First-principles data

Q: What does HSE06 + spin-orbit coupling give for electrons in MgB$_2$C$_2$ [No. 64]?
A: The thermoelectric power (TEP) at 300 K with doping of 1e+18 per cubic centimetre is -541 uV/K, the thermoelectric power (TEP) at 300 K with doping of 1e+19 per cubic centimetre is -345 uV/K, the thermoelectric power (TEP) at 300 K with doping of 1e+20 per cubic centimetre is -164 uV/K and the thermoelectric power (TEP) at 300 K with doping of 1e+21 per cubic centimetre is -75 uV/K.